Calculated properties

Task: estimate the r²SCAN result for La5NiGe3 in P63/mcm.
Answer: electrons per atom (filled shells, Ge 4s) 1.4, band centre from the Fermi level (filled shells, Ge 4s) -7.82 eV, electrons per atom (filled shells, Ge 4p) 3.0 and band centre from the Fermi level (filled shells, Ge 4p) -1.62 eV

Task: estimate the r²SCAN result for ordered In0.25Ga0.75N in Cm.
Answer: electrons per atom (filled shells, In 5s) 0.7, band centre from the valence band top (filled shells, In 5s) -6.04 eV, electrons per atom (filled shells, In 5p) 1.0, band centre from the valence band top (filled shells, In 5p) -3.14 eV, electrons per atom (filled shells, Ga 4s) 0.8 and band centre from the valence band top (filled shells, Ga 4s) -7.23 eV

Q: What does r²SCAN give for Rb2AlTe3O12 in R-3m?
A: The electrons per atom (filled shells, Te 5p) is 1.3, the band centre from the Fermi level (filled shells, Te 5p) is -5.82 eV, the electrons per atom (filled shells, O 2p) is 5.0 and the band centre from the Fermi level (filled shells, O 2p) is -2.51 eV.

Q: What does r2SCAN+U give for FeV(PO4)2 in P1?
A: The electrons per atom (filled shells, Fe 3d) is 5.6, the band centre from the valence band top (filled shells, Fe 3d) is -7.11 eV, the electrons per atom (filled shells, V 3d) is 3.0, the band centre from the valence band top (filled shells, V 3d) is -2.91 eV, the electrons per atom (filled shells, P 3p) is 1.0 and the band centre from the valence band top (filled shells, P 3p) is -6.81 eV.